Computed values

| crystal | symmetry | method | result |
|---|---|---|---|
| Ir5MnSc2B2 | P4/mbm | GGA-PBE | cell volume 271.8 Å³; number of atoms in the cell 20 |
| Ni3CeRb2S6 | Fmmm | r²SCAN | unit-cell volume (Z = 8) 2288 Å³ |
| Sn3Au2Sc3 | P-62m | GGA-PBEsol | volume of the unit cell (Z = 1) 165.8 Å³; volume per atom 20.73 Å³ |
| SnInNi | F-43m | DFT-LDA | cell volume 224.5 Å³; number of formula units Z 4 |